First-principles data

According to WC, La2Co3RuGe4 (P-4m2) has a density of states within about 0.2 eV of the Fermi level of 0.642 states/eV per atom, a spin polarisation near the Fermi level of 16.02 % and a largest spin moment on one atom of 0.587 μB.
At the DFT (r2SCAN) level, Mg2TiVIr2Zn2 (P-4m2) shows a density of states within about 0.2 eV of the Fermi level of 0.662 states/eV per atom, a shear modulus (Hill average) of 49.97 GPa, a Young's modulus (Hill average) of 135.4 GPa, an elastic constant C11 of 231.7 GPa, an elastic constant C12 of 98.99 GPa and an elastic constant C13 of 135.4 GPa.
According to vdW-DF-cx, RbKSn2Sb2 (P4mm) has a density of states within about 0.2 eV of the Fermi level of 0.433 states/eV per atom.
According to DFT (r2SCAN), CaScTaCu2 (I-4m2) (remark: doubtful: two programs disagree under PBEsol) has a density of states within about 0.2 eV of the Fermi level of 1.229 states/eV per atom, a Drude plasma energy (mean over directions) of 2.210 eV, a Drude plasma energy (in the basal plane) of 2.266 eV, a Drude plasma energy (along c) of 2.095 eV, a resistivity times mean free path, ρλ (mean over directions) of 21.11 10⁻¹⁶ Ω m² and a resistivity times mean free path, ρλ (in the basal plane) of 21.25 10⁻¹⁶ Ω m².
At the vdW-DF-cx level, Zr2CrAg (P4/mmm) shows a density of states within about 0.2 eV of the Fermi level of 1.052 states/eV per atom and a mean Fermi velocity of 2.958 10⁵ m/s.
According to WC, a (001)-oriented film of gadolinium monophosphide (GdP) (ca. 8 Å thick, outermost gadolinium exchanged for yttrium) has a density of states within about 0.2 eV of the Fermi level of 0.086 states/eV per atom, a spin polarisation near the Fermi level of 25.29 % and a largest spin moment on one atom of 6.951 μB.
According to r²SCAN+rVV10, Hf5Au3 (P4/mmm) has a density of states within about 0.2 eV of the Fermi level of 0.632 states/eV per atom.
At the GFN1-xTB (tight binding) level, Si5CGe4 (R3m) (-2% axial strain in the [0001] direction) shows a density of states within about 0.2 eV of the Fermi level of 0.053 states/eV per atom, an energy relative to the unstrained cell of 3.794 meV/atom and a uniaxial stress, positive in tension of -2.999 GPa.
At the r²SCAN+SOC level, beta-zirconium monosilicide (Cmcm) shows a density of states within about 0.2 eV of the Fermi level of 0.255 states/eV per atom and a mean Fermi velocity of 5.025 10⁵ m/s.
According to DFT (LDA), 1T-PdSe2 (P-3m1) (at 10 GPa) has a density of states within about 0.2 eV of the Fermi level of 0.413 states/eV per atom and a mean Fermi velocity of 6.269 10⁵ m/s.
According to LAK, Si2CGe (R3m) has a density of states within about 0.2 eV of the Fermi level of 0.121 states/eV per atom.
According to mBEEF, FePdNi (I4mm) has a density of states within about 0.2 eV of the Fermi level of 0.627 states/eV per atom, a mean Fermi velocity of 4.865 10⁵ m/s, a spin polarisation near the Fermi level of -48.82 % and a largest spin moment on one atom of 3.103 μB.
According to WC, ZnSb2 (P-3m1) has a density of states within about 0.2 eV of the Fermi level of 0.420 states/eV per atom and a mean Fermi velocity of 8.736 10⁵ m/s.
At the DFT (LDA) level, AgInSn (P42/mmc) shows a density of states within about 0.2 eV of the Fermi level of 0.355 states/eV per atom.
According to DFT (PBEsol), TiTa3B4 (Pmm2) (+1.2% axial strain in the [001] direction) has a density of states within about 0.2 eV of the Fermi level of 0.243 states/eV per atom, an energy relative to the unstrained cell of 2.322 meV/atom and a uniaxial stress, positive in tension of 5.602 GPa.
At the HSE06+D3(BJ) level, V2Te (P4/nmm) shows a density of states within about 0.2 eV of the Fermi level of 0.610 states/eV per atom.